WC gives orthorhombic Cs<sub>2</sub>AuAs (space group Cmcm, No. 63) a m<sub>e</sub>* of 0.43 m_e.
SOGGA predicts that monoclinic SrNb<sub>2</sub>O<sub>6</sub> (space group C2/m, No. 12) has a m<sub>e</sub>* of 1.07 m_e.
r2SCAN predicts that Cu3O2(PO4) (space group Cmc21) has a m<sub>e</sub>* of 3.40 m_e.
r2SCAN predicts that K2CoH5 (space group P4/mmm) has a m<sub>e</sub>* of 0.81 m_e.